First-principles data

calcium ruthenium oxide (Ca$_2$RuO$_4$) (Pbca) was studied in r²SCAN, where its F$_{vib}$(50 K) equals 62 meV atom⁻¹, its F$_{vib}$(100 K) equals 60 meV atom⁻¹, its F$_{vib}$(200 K) equals 52 meV atom⁻¹, its F$_{vib}$(298 K) equals 36 meV atom⁻¹, its F$_{vib}$(600 K) equals -51 meV atom⁻¹ and its F$_{vib}$(1000 K) equals -223 meV atom⁻¹.
Within HSE06, C$_6$H$_{12}$N$_2$NiO$_6$ (P2$_1$) is found to have a max. abs. magnetic moment per Ni atom (within atomic spheres) of 1.67 μB.
Within r²SCAN+rVV10, La4PtAsS2 (P2/m) is found to have a λ$_{dip}$ (reflectance) of 620 nm and a reflectivity at the dip of 19 %.
bismuth scandium oxide (BiSc$_3$O$_6$) (R-3) (at the lattice parameters of YSc$_3$O$_6$) was studied in r²SCAN0, where its calculated smallest direct gap equals 5.071 eV and its median energy of optical transitions equals 9.351 eV.
Within r²SCAN, Sc$_4$MgCo$_3$ intermetallic (P4/mmm) is found to have an unscreened free-electron (Drude) plasma energy of 3.68 eV, a minimum unscreened plasma energy over polarizations of 3.19 eV, a lowest plasmon frequency of 13.21 eV, an α$_s$ (opaque sample) of 48 %, a luminous transmittance T$_{lum}$ for a 10 nm thin film of 27 % and a bandwidth of hyperbolic dispersion of 0.00 eV.
Within r²SCAN, manganese platinum nitride (Mn$_7$PtN$_2$) (P4/mmm) is found to have a ⟨q$_{Bader}$⟩(Mn) of 0.69 e, a ⟨q$_{Bader}$⟩(Pt) of -1.55 e and a ⟨q$_{Bader}$⟩(N) of -1.65 e.
Li6Cu5AuAs2OCl2 (P4/mmm) was studied in r²SCAN, where its volume equals 14.2 Å³/atom.
Within r²SCAN+rVV10, potassium terbium thulium sulfide (K$_2$TbTmS$_4$) (P2/m) is found to have an energy separation ΔE to the next valence band of 0.00 eV.
Within r²SCAN+rVV10, the (101) surface of Ca2Bi (I4/mmm) (ending in Ca over Ca and Bi, from the bulk band edges) is found to have a surface electron affinity of 2.74 eV.
Within r²SCAN + SOC, C$_{12}$H$_{10}$Br$_2$Te (I4$_1$) is found to have a magnitude of the valence-band spin splitting of 0.00 meV, a valence-band spin-splitting coefficient α of 0.07 eV Å, a CB spin splitting of 17 meV and a coefficient α of the linear-in-k spin splitting in the conduction band of 0.10 eV Å.
C3H9AlCl2OSi (P21/c, monoclinic) was studied in r²SCAN+rVV10, where its E$_{form}$ equals -0.78 eV/atom.
Within LDA, TiHfCAs (P6$_3$mc) is found to have an electronic density of states near the Fermi level (within about 0.2 eV) of 0.650 states/eV per atom.
Within r²SCAN, Hf$_4$ON (I4$_1$md) is found to have a ⟨q$_{Bader}$⟩(Hf) of 0.88 e, a ⟨q$_{Bader}$⟩(O) of -1.52 e and a ⟨q$_{Bader}$⟩(N) of -2.00 e.
A missing N atom in Hf$_2$N$_2$S (Immm) was studied in r²SCAN with HSE06 band edges, where its (−1/0) acceptor level above the valence band equals 2.92 eV, its (−1/0) acceptor level below the conduction band equals 0.29 eV and its (−2/−1) double acceptor level above the valence band equals 3.06 eV.
Within r²SCAN+U, the (10-1) surface of Na4CrSbO6 (C2) is found to have a surface ionization potential (IP) of 3.73 eV.
Within G0W0 with spin-orbit coupling, thallium barium telluride (Tl$_2$BaTe$_2$) (R-3m) is found to have a calculated electronic band gap of 1.99 eV.